Computed values

With r²SCAN, we obtain for BiCrS₂ (R3̄m) a magnitude of e²qQ/h at the Cr site of 4.22 MHz, a highest pure quadrupole resonance frequency of chromium of 2.11 MHz, a zz component of the S electric-field-gradient tensor in its principal axis system of 4.07 ×10²¹ V/m², a sulfur electric field gradient (EFG) asymmetry parameter of 0.00, a magnitude of e²qQ/h at the S site of 6.83 MHz and a highest pure quadrupole resonance frequency of sulfur of 3.42 MHz.
With r²SCAN+U, we obtain for Mg3FeO4 (P-1) a hole effective mass at 22° from the a axis of 14 m0 and a hole mass along an axis tilted 18° from [11̄0] of 20 m0.
Calculations on Al on the Si site (Al_Si) in Mg₂Si₂As₃P (C2) with HSE yield an ε(0/-1) − Ev of 0.04 eV and an Ec − ε(0/-1) of 1.79 eV.
Calculations on ZnMoF₅ (C2/c) with HSE yield a calculated minimum direct energy gap of 3.92 eV.
Calculations on InGaO₂ (P2₁/m) with r²SCAN yield a ΔHf of -1.65 eV atom⁻¹.
With r²SCAN, we obtain for Ti₂Ga₂Al (P4/m) an unscreened plasma frequency of 3.56 eV, a Fermi-surface rms average of vF of 3.67 ×10⁵ m/s, a product of electrical resistivity ρ and carrier mean free path λ of 15.3 ×10⁻¹⁶ Ω m², a smallest principal plasma frequency of 2.99 eV, a largest principal plasma frequency of 3.82 eV and a ρλ product along the best axis of 14.4 ×10⁻¹⁶ Ω m².
Calculations on conduction-band electrons in BaSrBi₂O₆ (P2₁) with r²SCAN + spin-orbit coupling (remark: The undoped crystal's own electrons and holes change the coefficient by 10 μV/K or more up to 10¹⁸ per cm³ at 600 K and up to 10¹⁹ at 900 K, and the second set's often at heavier doping and lower temperature too. Those values hang on the gap, and on giving electrons and holes the same relaxation time. r2SCAN usually makes a gap too narrow. HSE06 gives these bands a gap of 1.00 eV) yield a maximum PF/τ at room temperature of 6.1 ×10¹⁰ W/(m K² s), a maximum PF/τ at 600 K of 21 ×10¹⁰ W/(m K² s) and a maximum PF/τ at 900 K of 40 ×10¹⁰ W/(m K² s).
With r²SCAN, for the best-conducting or the mean polarisation, we obtain for Cr₃AlC₂ (P6₃/mmc) (remark: above a zero of ε1 at 1.63 eV that is too damped to count) a lowest plasmon energy (best-conducting or mean polarization) of 12.92 eV.
Calculations on Mg₅Se₂Te₃ (I4̄m2) (ε = +1.6% along [001], all other strain components zero) with r²SCAN yield a lowest zone-center optical phonon frequency (negative if imaginary) of 42.67 cm-1, an ε∞ (isotropic average) of 4.729, a directionally averaged long-wavelength refractive index of 2.175 and a birefringence Δn (ne − no) of 0.006.
Calculations on Hf₂Co₂SnTe (P4̄m2) with r²SCAN+rVV10 yield an atomic volume of 18.1 Å^3/atom.
With HSE12s, we obtain for Ta₂WFe (P4/mmm) an electronic density of states near the Fermi level (within about 0.4 eV) of 0.648 states/eV per atom, a spin polarisation near the Fermi level of 9.41 % and a maximum atom-resolved spin moment of 2.897 Bohr magnetons.
With r²SCAN + spin-orbit coupling, we obtain for electrons in WO3 (P63/mcm) a maximum PF/τ at room temperature of 10 ×10¹⁰ W/(m K² s), a maximum PF/τ at 600 K of 27 ×10¹⁰ W/(m K² s) and a maximum PF/τ at 900 K of 44 ×10¹⁰ W/(m K² s).
Calculations on Ba2AlSbSe5 (Cmc21) (at 300 K) with r²SCAN+rVV10 yield a lattice contribution to the thermal conductivity parallel to a of 1.5 W/(m·K), a phonon thermal conductivity along b of 0.42 W/(m·K) and a lattice thermal conductivity along [001] of 0.51 W/(m·K).
With r²SCAN+U, we obtain for ZnMnGeO₄ (Pnma) a formation energy relative to the convex hull of 23 meV per atom and a volumetric mass density of 5.19 g/cc.
With HSE, we obtain for SrAu₂Se₂ (I4₁/amd) a calculated energy gap of 2.27 eV.
Calculations on K2ZrTeSe2 (Cmcm) with r²SCAN+rVV10 yield an avg. Bader vol. (K) of 23.3 Å³, an avg. Bader vol. (Zr) of 15.3 Å³, an avg. Bader vol. (Te) of 59.3 Å³ and an avg. Bader vol. (Se) of 39.0 Å³.
With HSE06 + spin-orbit coupling, we obtain for conduction-band electrons in MgTiNi₂Sb₂ (I4̄2d) a thermopower at 900 K for a doping level of 1e+18 cm⁻³ of 29 uV/K, a thermopower at 900 K for a doping level of 1e+19 cm⁻³ of -234 uV/K, a thermopower at 900 K for a doping level of 1e+20 cm⁻³ of -326 uV/K and a thermopower at 900 K for a doping level of 1e+21 cm⁻³ of -154 uV/K.
With r²SCAN+rVV10, we obtain for AgPd₂F₁₁ (Ibam) a formation energy relative to the convex hull of 71 meV per atom, a cohesive energy of 2.82 eV atom⁻¹ and a volumetric mass density of 4.15 g/cc.
Calculations on Sc₅PtCu₂ (I4/mcm) with r²SCAN yield an avg. Bader charge (Sc) of 1.41 e, an avg. Bader charge (Pt) of -3.39 e and an avg. Bader charge (Cu) of -1.84 e.
With SevenNet-l3i5 (machine-learned potential), we obtain for MoCo₂Al₃ (P4/mmm) a bulk elastic modulus of 183 GPa.
Calculations on RbLi₂BrCl₂ (Immm) (ε = +1.6% along [010], all other strain components zero) with GGA-PBEsol yield an electron effective mass of 0.39 m0.
With r²SCAN, we obtain for Y₃PtIn₃Sn₂ (P6̄2m) a volume-specific absorption cross-section σ_abs/V of a small sphere in H₂O (400–700 nm) of 11 μm²/μm³ and a volume-specific absorption cross-section σ_abs/V of a small sphere in H₂O (700–1350 nm) of 4.4 μm²/μm³.
With r²SCAN+rVV10 with HSE06 band edges, we obtain for Hg on P's site in Na4HgP2 (R-3m) (in the growth that favours it most) (remark: further charges may be stable) a ΔEf(q = +3) with the Fermi energy at the VBM of 1.19 eV, a ΔEf(q = +2) with the Fermi energy at the VBM of 0.97 eV, a ΔEf(q = +1) with the Fermi energy at the VBM of 0.62 eV and a ΔEf(q = -1) with the Fermi energy at the VBM of 3.02 eV.
Calculations on Mo₂RhNi (Pmmm) with BEEF-vdW yield a ΔHf of -0.07 eV atom⁻¹.